{"formula": "tetragonal Si2BP", "sg": "I-42d, tetragonal", "case": "electrons", "xc": "HSE06 + SOC", "maximum power factor divided by relaxation time at 300 K [×10¹⁰ W/(m K² s)]": 9.0, "maximum power factor divided by relaxation time at 600 K [×10¹⁰ W/(m K² s)]": 24, "maximum power factor divided by relaxation time at 900 K [×10¹⁰ W/(m K² s)]": 42}
{"formula": "BeGeAsP", "sg": "Cc", "case": "electrons", "xc": "r2SCAN + SOC", "remark": "The undoped crystal's own electrons and holes change the coefficient by 10 μV/K or more up to 10¹⁸ per cm³ at 900 K, and the second set's often at heavier doping and lower temperature too. Those values hang on the gap, and on giving electrons and holes the same relaxation time. r2SCAN usually makes a gap too narrow. HSE06 gives these bands a gap of 1.33 eV", "maximum power factor divided by relaxation time at 300 K [×10¹⁰ W/(m K² s)]": 5.2, "maximum power factor divided by relaxation time at 600 K [×10¹⁰ W/(m K² s)]": 24, "maximum power factor divided by relaxation time at 900 K [×10¹⁰ W/(m K² s)]": 57}